Calculated properties

r2SCAN+rVV10 run on Ge3Se4 (P3) finished: computed smallest valence-to-conduction band separation at the same k-point = 0.57 eV